Task: estimate the r2SCAN result for F$_{\mathrm{i}}$–C$_{\mathrm{i}}$ in 4H-SiC (P6$_3$mc) (remark: the host may rearrange around C_i–F_i(0)).
Answer: (0/−) acceptor level above the valence band 1.93 eV

Task: estimate the HSE06 result for Vac$_{\mathrm{O}}$ in TlVO$_9$S$_2$ (P2$_1$2$_1$2$_1$) (4a position with (x, y, z) = (0.05, 0.59, 0.36)) (remark: further charges may be stable).
Answer: (2+/+) double donor level above the valence band 1.49 eV and (2+/+) double donor level below the conduction band 1.23 eV

Task: estimate the HSE06 result for H$_{\mathrm{i}}$ in Zn$_4$Cu$_2$Sr$_9$O$_{14}$ (C2/m).
Answer: (+/−) transition level above the valence band 2.60 eV and (+/−) transition level below the conduction band 1.03 eV

Task: estimate the r2SCAN with HSE06 band edges result for Ga$_{\mathrm{i}}$ in GaCa$_6$N$_5$ (P6$_3$/mcm) (remark: further charges may be stable).
Answer: (3+/+) transition level above the valence band 0.74 eV and (3+/+) transition level below the conduction band 0.89 eV

Task: estimate the r2SCAN with HSE06 band edges result for V$_{\mathrm{Li}}$ in Na$_2$LiN$_3$H$_6$ (P4$_2$/m) (remark: further charges may be stable).
Answer: (0/−) acceptor level above the valence band 1.64 eV and (0/−) acceptor level below the conduction band 2.35 eV

Q: What does HSE06 give for O$_{\mathrm{i}}$ in trirutile-type Ta$_2$MgO$_6$ (remark: further charges may be stable)?
A: The (0/2−) transition level above the valence band is 2.59 eV and the (0/2−) transition level below the conduction band is 1.82 eV.

Q: What does HSE06 give for V$_{\mathrm{Cu}}$ in AlInCu$_2$Te$_4$ (I-42m)?
A: The (0/−) acceptor level above the valence band is 0.05 eV and the (0/−) acceptor level below the conduction band is 1.15 eV.

Q: What does r2SCAN+rVV10 with HSE06 band edges give for F$_{\mathrm{Te}}$ in BeZnTe$_2$ (Pmn2$_1$) (2a position with (x, y, z) = (0, 0.1, 0.38))?
A: The (+/−) transition level above the valence band is 0.94 eV, the (+/−) transition level below the conduction band is 1.63 eV, the (−/2−) double acceptor level above the valence band is 2.28 eV, the (−/2−) double acceptor level below the conduction band is 0.29 eV, the (2−/3−) triple acceptor level above the valence band is 2.50 eV and the (2−/3−) triple acceptor level below the conduction band is 0.08 eV.

Q: What does DD-RSH-CAM give for H$_{\mathrm{i}}$ in Mg$_3$Ba$_2$F$_{10}$ (C2/m)?
A: The (+/−) transition level above the valence band is 9.01 eV and the (+/−) transition level below the conduction band is 4.40 eV.

Task: estimate the HSE06 result for Mg$_{\mathrm{Al}}$ in Al$_2$Ag$_2$TeS$_3$ (C2) (remark: further charges may be stable).
Answer: (0/−) acceptor level above the valence band 0.44 eV and (0/−) acceptor level below the conduction band 2.15 eV

Task: estimate the DD-RSH-CAM result for Li$_{\mathrm{Zn}}$ in Zn$_2$Si$_2$As$_3$P (C2).
Answer: (0/−) acceptor level above the valence band 0.03 eV and (0/−) acceptor level below the conduction band 1.77 eV

Task: estimate the HSE06 result for P on Al's site in Ca3Al2P4 (C2/c) (remark: further charges may be stable).
Answer: (2+/0) transition level above the valence band 0.79 eV, (2+/0) transition level below the conduction band 1.14 eV, (0/2−) transition level above the valence band 1.44 eV and (0/2−) transition level below the conduction band 0.49 eV